Computed values

With r2SCAN+U+rVV10, we obtain for cubic MnRb₂I₆ (Fm3̄m) an energy above the convex hull of 81 meV per atom, a total density of states (TDOS) at EF of 0.54 per eV per atom, a γ_bare of 11.43 mJ/(mol K²), a density ρ of 4.69 g/cm3 and a formation energy per atom including spin-orbit coupling of -0.988 eV per atom. Calculations on orthorhombic Mn₂Y₅Te₂ (Cmcm) with r2SCAN+rVV10 yield an energy above the convex hull of 15 meV per atom, a cohesive energy (E_coh) of 4.47 eV per atom, a total density of states (TDOS) at EF of 0.51 per eV per atom, a γ_bare of 10.89 mJ/(mol K²), a density ρ of 5.67 g/cm3 and a formation energy per atom including spin-orbit coupling of -0.726 eV per atom. With r²SCAN, we obtain for tetragonal MoTa₂ (P4/mmm) an energy above the convex hull of 19 meV per atom, a cohesive energy (E_coh) of 7.32 eV per atom, a total density of states (TDOS) at EF of 0.86 per eV per atom, a γ_bare of 6.06 mJ/(mol K²), a density ρ of 14.8 g/cm3 and a formation energy per atom including spin-orbit coupling of -0.147 eV per atom. With r²SCAN, we obtain for Zr2Rh5Sn (Pbam) an energy above the convex hull of 0.0 meV per atom, a cohesive energy (E_coh) of 6.12 eV per atom, a total density of states (TDOS) at EF of 0.44 per eV per atom, a γ_bare of 8.24 mJ/(mol K²), a density ρ of 10.59 g/cm3 and a formation energy per atom including spin-orbit coupling of -0.881 eV per atom. With r²SCAN, we obtain for tetragonal Pd₂CoFeP₂ (P4̄m2) an energy above the convex hull of 19 meV per atom, a cohesive energy (E_coh) of 4.53 eV per atom, a total density of states (TDOS) at EF of 0.50 per eV per atom, a γ_bare of 7.14 mJ/(mol K²) and a density ρ of 8.61 g/cm3. With r²SCAN, we obtain for PtAg2Au2 (P-1) an energy above the convex hull of 35 meV per atom, a cohesive energy (E_coh) of 3.69 eV per atom, a total density of states (TDOS) at EF of 0.27 per eV per atom, a γ_bare of 3.15 mJ/(mol K²), a density ρ of 15.77 g/cm3 and a formation energy per atom including spin-orbit coupling of -0.029 eV per atom. Calculations on skutterudite Ru₄CeAs₁₂ with r²SCAN yield an energy above the convex hull of 0.0 meV per atom, a cohesive energy (E_coh) of 4.29 eV per atom, a total density of states (TDOS) at EF of 0.05 per eV per atom, a γ_bare of 2.0 mJ/(mol K²) and a density ρ of 7.73 g/cm3. With r²SCAN, we obtain for tetragonal GaNi₂Hf₂ (P4/mbm) an energy above the convex hull of 33 meV per atom, a cohesive energy (E_coh) of 5.54 eV per atom, a total density of states (TDOS) at EF of 0.56 per eV per atom, a γ_bare of 6.55 mJ/(mol K²), a density ρ of 11.54 g/cm3 and a formation energy per atom including spin-orbit coupling of -0.574 eV per atom. With r²SCAN, we obtain for U2Co21B6 (Fm-3m) an energy above the convex hull of 6 meV per atom, a cohesive energy (E_coh) of 5.26 eV per atom, a total density of states (TDOS) at EF of 0.84 per eV per atom, a γ_bare of 57.1 mJ/(mol K²), a density ρ of 10.05 g/cm3 and a formation energy per atom including spin-orbit coupling of -0.197 eV per atom. With r²SCAN, we obtain for orthorhombic Pd₃CaAs (Imma) an energy above the convex hull of 80 meV per atom, a cohesive energy (E_coh) of 4.11 eV per atom, a total density of states (TDOS) at EF of 0.30 per eV per atom, a γ_bare of 3.55 mJ/(mol K²) and a density ρ of 7.75 g/cm3. Calculations on cubic AlPdIrSc (F4̄3m) with r²SCAN yield an energy above the convex hull of 27 meV per atom, a cohesive energy (E_coh) of 5.71 eV per atom, a total density of states (TDOS) at EF of 0.46 per eV per atom, a γ_bare of 4.36 mJ/(mol K²), a density ρ of 9.97 g/cm3 and a formation energy per atom including spin-orbit coupling of -0.988 eV per atom. With r²SCAN, we obtain for orthorhombic PtV₁₁ (Immm) an energy above the convex hull of 0.0 meV per atom, a cohesive energy (E_coh) of 4.95 eV per atom, a total density of states (TDOS) at EF of 1.02 per eV per atom, a γ_bare of 28.8 mJ/(mol K²), a density ρ of 7.86 g/cm3 and a formation energy per atom including spin-orbit coupling of -0.198 eV per atom. With r²SCAN, we obtain for cubic MnMoAs (F4̄3m) an energy above the convex hull of 221 meV per atom, a cohesive energy (E_coh) of 4.01 eV per atom, a total density of states (TDOS) at EF of 0.13 per eV per atom, a γ_bare of 0.93 mJ/(mol K²) and a density ρ of 8.50 g/cm3. Calculations on monoclinic Pd₃TbBa₄O₁₂ (C2/m) with r²SCAN yield an energy above the convex hull of 3 meV per atom, a total density of states (TDOS) at EF of 0.40 per eV per atom, a γ_bare of 18.8 mJ/(mol K²), a density ρ of 6.82 g/cm3 and a total magnetization excluding 4f moments of 0.99 μB per formula unit. With r²SCAN, we obtain for orthorhombic Zn₃RhSr₂ (Pmm2) an energy above the convex hull of 38 meV per atom, a cohesive energy (E_coh) of 2.55 eV per atom, a total density of states (TDOS) at EF of 0.44 per eV per atom, a γ_bare of 6.18 mJ/(mol K²) and a density ρ of 5.44 g/cm3. Calculations on orthorhombic SnAuY₂ (Amm2) with r²SCAN yield an energy above the convex hull of 17 meV per atom, a cohesive energy (E_coh) of 4.64 eV per atom, a total density of states (TDOS) at EF of 0.35 per eV per atom, a γ_bare of 3.28 mJ/(mol K²), a density ρ of 7.87 g/cm3 and a formation energy per atom including spin-orbit coupling of -0.929 eV per atom. With r2SCAN+rVV10, we obtain for Tl5TaSe6 (C2/m) an energy above the convex hull of 34 meV per atom, a cohesive energy (E_coh) of 3.57 eV per atom, a total density of states (TDOS) at EF of 0.25 per eV per atom, a γ_bare of 7.1 mJ/(mol K²), a density ρ of 8.45 g/cm3 and a formation energy per atom including spin-orbit coupling of -0.494 eV per atom. With r²SCAN, we obtain for tetragonal RhTa₅ (P4/mmm) an energy above the convex hull of 41 meV per atom, a cohesive energy (E_coh) of 7.74 eV per atom, a total density of states (TDOS) at EF of 0.76 per eV per atom, a γ_bare of 10.74 mJ/(mol K²), a density ρ of 16.16 g/cm3 and a formation energy per atom including spin-orbit coupling of -0.211 eV per atom. With r²SCAN, we obtain for La3Rh9GeB2 (P-3m1) an energy above the convex hull of 54 meV per atom, a cohesive energy (E_coh) of 5.82 eV per atom, a total density of states (TDOS) at EF of 0.73 per eV per atom, a γ_bare of 25.9 mJ/(mol K²) and a density ρ of 9.56 g/cm3. With r2SCAN+rVV10, we obtain for Ge5AsTe4 (I4/mmm) an energy above the convex hull of 113 meV per atom, a cohesive energy (E_coh) of 3.29 eV per atom, a total density of states (TDOS) at EF of 0.41 per eV per atom, a γ_bare of 9.6 mJ/(mol K²), a density ρ of 6.36 g/cm3 and a formation energy per atom including spin-orbit coupling of 0.051 eV per atom. Calculations on ScNb4S8 (P63/mmc) with r²SCAN yield an energy above the convex hull of 0.0 meV per atom, a cohesive energy (E_coh) of 5.63 eV per atom, a total density of states (TDOS) at EF of 0.37 per eV per atom, a γ_bare of 11.4 mJ/(mol K²) and a density ρ of 4.44 g/cm3. With r²SCAN, we obtain for orthorhombic ordered Pd₂Ge₀.₅Si₀.₅ (Pnma) an energy above the convex hull of 2 meV per atom, a cohesive energy (E_coh) of 4.78 eV per atom, a total density of states (TDOS) at EF of 0.21 per eV per atom, a γ_bare of 1.47 mJ/(mol K²) and a density ρ of 9.96 g/cm3. With r²SCAN, we obtain for orthorhombic HfGe₂ (Cmcm) an energy above the convex hull of 0.0 meV per atom, a cohesive energy (E_coh) of 5.19 eV per atom, a total density of states (TDOS) at EF of 0.26 per eV per atom, a γ_bare of 1.83 mJ/(mol K²), a density ρ of 10.07 g/cm3 and a formation energy per atom including spin-orbit coupling of -0.479 eV per atom. Calculations on γ-AlTi with r²SCAN yield an energy above the convex hull of 0.0 meV per atom, a cohesive energy (E_coh) of 4.58 eV per atom, a total density of states (TDOS) at EF of 0.76 per eV per atom, a γ_bare of 3.58 mJ/(mol K²) and a density ρ of 3.86 g/cm3. Experiment gives AlTi (L1_0, P4/mmm) a cohesive energy of 4.51 eV per atom. Experiment gives AlTi (γ, tetragonal, P4/mmm) a density of 3.84 g/cm³. With r²SCAN, we obtain for orthorhombic Pt₃Ti₂Mg (Cmmm) an energy above the convex hull of 32 meV per atom, a cohesive energy (E_coh) of 5.64 eV per atom, a total density of states (TDOS) at EF of 0.54 per eV per atom, a γ_bare of 7.56 mJ/(mol K²), a density ρ of 12.65 g/cm3 and a formation energy per atom including spin-orbit coupling of -0.933 eV per atom. With r²SCAN, we obtain for La5Ru2Sn (I4/mcm) an energy above the convex hull of 30 meV per atom, a cohesive energy (E_coh) of 4.92 eV per atom, a total density of states (TDOS) at EF of 1.06 per eV per atom, a γ_bare of 20.08 mJ/(mol K²), a density ρ of 7.30 g/cm3 and a formation energy per atom including spin-orbit coupling of -0.485 eV per atom. With r²SCAN, we obtain for hexagonal Cr₆ScSi₆ (P6/mmm) an energy above the convex hull of 74 meV per atom, a cohesive energy (E_coh) of 4.34 eV per atom, a total density of states (TDOS) at EF of 0.54 per eV per atom, a γ_bare of 16.5 mJ/(mol K²) and a density ρ of 5.23 g/cm3. With r²SCAN, we obtain for orthorhombic Sn₃Fe (Cmce) an energy above the convex hull of 160 meV per atom, a cohesive energy (E_coh) of 3.45 eV per atom, a total density of states (TDOS) at EF of 0.41 per eV per atom, a γ_bare of 3.88 mJ/(mol K²), a density ρ of 7.49 g/cm3 and a formation energy per atom including spin-orbit coupling of 0.162 eV per atom. With r²SCAN, we obtain for orthorhombic ordered SrMg₀.₅Zn₁.₅ (Imm2) an energy above the convex hull of 48 meV per atom, a cohesive energy (E_coh) of 1.78 eV per atom, a total density of states (TDOS) at EF of 0.72 per eV per atom, a γ_bare of 5.07 mJ/(mol K²) and a density ρ of 4.00 g/cm3. With r²SCAN, we obtain for orthorhombic ZnIr₂Hf₃ (Cmmm) an energy above the convex hull of 77 meV per atom, a cohesive energy (E_coh) of 6.54 eV per atom, a total density of states (TDOS) at EF of 0.62 per eV per atom, a γ_bare of 8.76 mJ/(mol K²), a density ρ of 15.6 g/cm3 and a formation energy per atom including spin-orbit coupling of -0.746 eV per atom. Calculations on monoclinic SnPd₂Ca₂ (C2/c) with r²SCAN yield an energy above the convex hull of 0.0 meV per atom, a cohesive energy (E_coh) of 3.94 eV per atom, a total density of states (TDOS) at EF of 0.63 per eV per atom, a γ_bare of 7.40 mJ/(mol K²), a density ρ of 5.99 g/cm3 and a formation energy per atom including spin-orbit coupling of -0.813 eV per atom. Calculations on tetragonal In₃PtTi₁₂ (P4/mmm) with r²SCAN yield an energy above the convex hull of 43 meV per atom, a cohesive energy (E_coh) of 4.60 eV per atom, a total density of states (TDOS) at EF of 0.50 per eV per atom, a γ_bare of 18.9 mJ/(mol K²), a density ρ of 6.39 g/cm3 and a formation energy per atom including spin-orbit coupling of -0.282 eV per atom.